DFT results

Bi$_{2}$Ge$_{2}$Se$_{5}$ (space group P$\bar{3}$m1, trigonal); r2SCAN+rVV10; shear modulus G 26.3 GPa; modulus of elasticity 64.8 GPa; Poisson ratio 0.23; theoretical density 6.83 g/cm³; bulk modulus of elasticity 38.3 GPa; elastic anisotropy index Aᵁ 1.1
Y$_{4}$IrSn$_{3}$ (space group Pmm2, orthorhombic); r²SCAN; unscreened plasma energy of the conduction electrons 2.64 eV; lowest principal unscreened plasma frequency 1.58 eV; lowest plasmon energy 13.45 eV; localized surface plasmon resonance quality factor −ε$_{1}$/ε$_{2}$ at 633 nm 0.03; percentage of solar radiation absorbed by an opaque slab 48 %; visible transmittance T$_{vis}$ at a film thickness of 10 nm 34 %
cubic Y2O3 (space group Ia-3), N on O's site; HSE; ZPL energy for electron capture by the 0 charge state 3.21 eV; reorganisation energy λ for electron capture by a centre of charge 0 1.09 eV; mean phonon energy of the q → q − 1 electron-capture transition with q = 0 52 meV; Huang–Rhys factor (lower bound) for electron capture in the 0 charge state 21.1; classical ΔE$_{b}$ for nonradiative electron capture at charge 0 1.03 eV; emission peak energy for radiative electron capture in charge state 0 2.12 eV
Sc2HfCo2 (space group Cmmm); r²SCAN; EFG tensor eigenvalue V$_{zz}$ for Sc 0.88 ×10²¹ V/m²; EFG asymmetry parameter η at the Sc site 0.92; absolute value of the nuclear quadrupole coupling constant of scandium 4.68 MHz; highest ν$_{NQR}$(Sc) 0.911 MHz; EFG tensor eigenvalue V$_{zz}$ for Hf -1.36 ×10²¹ V/m²; EFG asymmetry parameter η at the Hf site 0.11